Computed values

When BaNiGe in Pnma is calculated with r2SCAN, the electron–phonon coupling constant λ is 0.52, the partial λ of the lowest three phonon branches relative to λ_tot is 11 %, the SC transition temperature (Tc) is 1.0 K, the anisotropic T_c is 1.5 K, the McMillan T_c is 1.1 K and the superconducting transition temperature from the Allen–Dynes formula is 1.2 K. We ran r2SCAN on Ho3Pd4Ge4 in Immm and found that its electron–phonon coupling constant λ is 0.60, its partial λ of the lowest three phonon branches relative to λ_tot is 18 %, its T_c (superconducting, no 4f moments) is 2.2 K, its anisotropic superconducting T_c neglecting 4f magnetic moments is 2.8 K, its critical temperature T_c from McMillan's formula with 4f magnetism ignored is 2.4 K and its Allen–Dynes T_c neglecting 4f magnetic moments is 2.5 K.